DFT-LDA run on hexagonal lanthanum(III) oxide, ε = -3.6% along [0001], all other strain components zero (remark: doubtful) finished: reciprocal of the direction-averaged inverse hole effective mass = 1.666 m0